First-principles data

crystal	symmetry	theory	result
Ga19 P4 Sb15	No. 146	r²SCAN	unit cell volume (hexagonal axes, 114 atoms) 3052 Å³
Pt2 Ta3	No. 69	r²SCAN	unit cell volume (20 atoms) 339.1 Å³
Ta2W2C3N	Fmm2	GGA-PBEsol	unit cell volume (32 atoms) 340.5 Å³; volume per atom 10.64 Å³
MoTaW4	Cmmm	LAK	unit cell volume (12 atoms) 198.9 Å³; volume per atom 16.58 Å³
NiCoOF3	Cm	r2SCAN+U	unit cell volume 131.6 Å³; number of atoms in the cell 12; volume per atom 10.97 Å³
V3Si2O8	Cmce	r2SCAN+rVV10	unit cell volume (52 atoms) 515.8 Å³
Cd3 Mg1	No. 221	GGA-PBEsol	unit cell volume 82.28 Å³; number of formula units Z 1
CdZnTe2	P3m1	vdW-DF-cx	unit cell volume 128.1 Å³; number of formula units Z 1